cubic MnInF₃ [No. 221]
functional: r²SCAN+U
largest atomic moment: 4.25 μB
magnetisation: 0.00 T
lead of parallel spins over the best other order: -26 meV per magnetic atom

orthorhombic AgCdGaTe₃ [No. 20], (3 0 1)-oriented surface
functional: r²SCAN+rVV10
surface energy: 0.43 J/m2

antifluorite Mg₂C, electrons as charge carriers
functional: HSE06+SOC
Seebeck coefficient at 600 K (doping 1e+18 per cm³): -512 μV/K
Seebeck coefficient at 600 K (doping 1e+19 per cm³): -316 μV/K
Seebeck coefficient at 600 K (doping 1e+20 per cm³): -138 μV/K

Ca5(AsO4)3F [P63/m]
functional: r²SCAN, without spin-orbit coupling, over all directions
mean electron mass: 0.51 m_e

Nd3RuO7 [Amm2]
functional: r²SCAN
field gradient Vzz (Ru): 8.22 ×10²¹ V/m²
field gradient's asymmetry (Ru): 0.07
quadrupole coupling size (Ru): 91.4 MHz
highest NQR line (Ru): 27.4 MHz

hexagonal ScCo₂Ga₃ [No. 191]
functional: r²SCAN
site moments (Sc): 0.14 μB

tetragonal ZnBeS₂ [No. 92]
functional: r²SCAN
density: 3.27 g/cm³
energy above competing phases: 68 meV/atom
cohesive energy: 3.83 eV/atom

rhombohedral Na₄U₃MoN₈ [No. 166]
functional: r²SCAN
electrons per atom (filled shells, U 6d): 1.9
band centre from the valence band top (filled shells, U 6d): -4.05 eV
electrons per atom (filled shells, U 5f): 2.6
band centre from the valence band top (filled shells, U 5f): -2.18 eV
electrons per atom (filled shells, Mo 4d): 4.3
band centre from the valence band top (filled shells, Mo 4d): -2.57 eV

monoclinic YBS₃O₁₂ [No. 15], hole self-trapping
functional: r²SCAN
trapping energy: 1.09 eV
level above valence band: 2.68 eV
distortion energy: 1.59 eV

monoclinic Sn₂ZrF₈ [No. 12], +2.4% (001) biaxial strain, out-of-plane dimension fixed
functional: HSE06
calculated smallest direct gap: 5.322 eV

orthorhombic Ca₃Al₂N₄ [No. 19]
functional: r²SCAN+SOC
valence spin splitting: 1 meV
conduction spin splitting: 0.00 meV

monoclinic Nb₂BeGe [No. 11]
functional: r²SCAN
colour CIELAB (L*): 76
colour CIELAB (a*): 0.00
colour CIELAB (b*): 3
colour CIELAB (C*): 3

hexagonal Au₅Zn [No. 189]
functional: PBEsol
volume: 16.8 Å³/atom

triclinic C₆H₁₈N₁₆O₆ [No. 2]
functional: r²SCAN+rVV10
mean electron mass: 4.90 m_e

KMn5S8 [P-1]
functional: r²SCAN shifted to the HSE06 gap
refractive index at long wavelengths: 3.43
electronic permittivity: 11.8
refractive index at 589 nm: 2.64
birefringence at long wavelengths: 0.266
birefringence at 589 nm: 1.146
onset of direct absorption at 1 per μm: 1.16 eV

tetragonal Ti₂Tl [No. 139]
functional: MS1
volume: 18.6 Å³/atom

hexagonal AgCuAl₂O₄ [No. 187], magnesium-for-copper substitution
functional: r²SCAN with HSE06 band edges
transition level above valence band (+1/0): 2.22 eV
transition level below conduction band (+1/0): 0.12 eV

tetragonal Dy₅B₂C₅ [No. 130]
functional: r²SCAN
states at the Fermi level: 0.29 per eV per atom

orthorhombic Ba₂TaN₃ [No. 64]
functional: r²SCAN
electron mass (along a): 0.58 m_e
electron mass (along c): 0.74 m_e
electron mass (along b): 2.0 m_e

Na2SO3 [P-3]
functional: HSE06+D3
calculated least direct gap: 6.82 eV
density: 2.79 g/cm³
energy above competing phases: 70 meV/atom
experiment: density 2.633 g/cm³ (288 K)

tetragonal Zr₂Pd₉Sb [No. 123]
functional: r²SCAN
electrons per atom (filled shells, Zr 4d): 2.8
band centre from the Fermi level (filled shells, Zr 4d): -3.50 eV
electrons per atom (filled shells, Pd 4d): 9.3
band centre from the Fermi level (filled shells, Pd 4d): -3.41 eV
electrons per atom (filled shells, Sb 5s): 1.6
band centre from the Fermi level (filled shells, Sb 5s): -10.03 eV

SrZnO2 [R-3m]
functional: vdW-DF2
elastic constant C13: 43.55 GPa
elastic constant C33: 175.5 GPa
elastic constant C44: 6.72 GPa
Poisson's ratio (Hill average): 0.374

Rb6At2Cl3 [C2/m]
functional: r²SCAN+rVV10
energy of formation: -1.74 eV/atom

orthorhombic Hg₂CdSeS₂ [No. 36]
functional: r²SCAN+rVV10 with independent particles and HSE06's gap, at long wavelengths
long-wave birefringence by independent particles: 0.012
long-wave refractive index by independent particles: 2.78

tetragonal Ta₂Ge [No. 140], (1 1 2)-oriented surface, top layer Ta, then Ta₂Ge₂
functional: r²SCAN
work function: 4.15 eV

gamma-TeO₂ [No. 19], [010]–[001] shear strain: +3%
functional: PBEsol
static permittivity: 17.6
experiment: unstrained TeO2 (paratellurite, P41212): static permittivity 23.44 (single crystal, 300 K)

tetragonal CoFe₂Ni₉ [No. 123], keeping the CoPd₂Ni₉ lattice
functional: PBEsol
mean distance to the nearest neighbour: 2.503 Å
mean distance from the Fe site to its 12 nearest neighbours: 2.510 Å

monoclinic K₂U₂TiS₆ [No. 12]
functional: r²SCAN+rVV10
states at Fermi level with spin-orbit coupling: 0.34 per eV per atom

TbAl4 [Imma], (011) surface, ending in half a plane of Al over Al and Al
functional: r²SCAN
work function: 4.33 eV

KBH4 [P42/nmc], (100) surface, ending in H over KBH2
functional: r²SCAN
surface energy: 0.25 J/m2

MgRh2Ga5 [Immm]
functional: r²SCAN
interband ε2 (0.5 eV): 49
interband ε2 (0.75 eV): 36
interband ε2 (1 eV): 34
interband ε2 (1.25 eV): 42
interband ε2 (1.5 eV): 33
interband ε2 (2 eV): 21

Ge(110) (Fd3̄m)/Si(100) (Fd3̄m) heterointerface, lattice match 4
functional: r²SCAN+rVV10 with HSE06 band edges
valence offset (film less substrate): 0.584 eV
conduction offset (film less substrate): 0.139 eV
experiment: the interface of Si with Ge: valence band offset 0.4 eV (Ge's edge is the higher, (111) face, approximate; Ge vacuum-deposited on cleaved Si(111) 2x1, photoemission yield spectroscopy), conduction band offset 0.12 eV (Si's edge is the higher, 298 K, n-n heterojunction, Ge grown on cleaved Si, capacitance-voltage)